Computed values

Compound & Symmetry & Functional & Heat of formation [eV per atom] \\
\hline
BeRh & No. 198 & DFT-r2SCAN & -0.41 \\
HoCs3Te3 & No. 12 & DFT-PBE & -1.23 \\
TiW7 & No. 115 & DFT-r2SCAN & 0.07 \\
Cu2AgRu & No. 123 & DFT-PBEsol & 0.33 \\